KAgTcCl6 (P-31c) | r2SCAN+rVV10 shifted to the HSE06 gap | theoretical absorption onset energy minus bandgap 0.01 eV | direct absorption edge (α = 10 μm⁻¹) 2.75 eV | α at 589 nm (direct transitions only) 0.00 per μm | theoretical maximum power conversion efficiency of a 0.5 μm thick solar cell from direct absorption 8.0 %
SnS2/GaS bilayer | r2SCAN+rVV10 with HSE06 band edges (remark: this method failed a lab check: barrier for holes) | VBM of GaS relative to SnS2 0.569 eV
Co2ClF3 (P-1) | r2SCAN+U+rVV10 | maximum local magnetic moment 2.65 μ_B | μ_0M 0.21 T | lowest energy among non-FM spin configurations, referenced to FM -8 meV per magnetic atom
La3MgAlS7 (P63), at 300 K | r2SCAN meta-GGA | wavenumber below which vibrational modes carry 50% of the heat current 37 cm-1 | wavenumber below which vibrational modes carry 90% of the heat current 124 cm-1
DyTiO3Cl (C2/m), at 300 K | r2SCAN meta-GGA | phonon frequency below which 50% of the heat is carried for a grain size of 100 nm 75 cm-1 | phonon frequency below which 90% of the heat is carried for a grain size of 100 nm 343 cm-1
SrCuScSe3 (P21/m), Mg(Sc) center, under the most favorable growth conditions for the defect | r2SCAN with HSE06 band edges (remark: further charges may be stable) | defect formation energy of the -1 charge state for E_F at the valence band edge 0.62 eV
Li2Pb2NpO6 (P-3) | r2SCAN+rVV10 | E_exf per unit area 14.1 meV/Å² | E_exfoliation 32 meV atom⁻¹ | interlayer binding energy for an energetically more favourable stacking 15.1 meV/Å² | monolayer E_vac − E_VBM 4.63 eV
Mg2Si (dimagnesium silicide) (Fm-3m), -1% equibiaxial strain in (111) | r2SCAN meta-GGA | strain-induced change in total energy 1.925 meV atom⁻¹ | average in-plane stress (σ_xx + σ_yy)/2 (tensile > 0) -1.488 GPa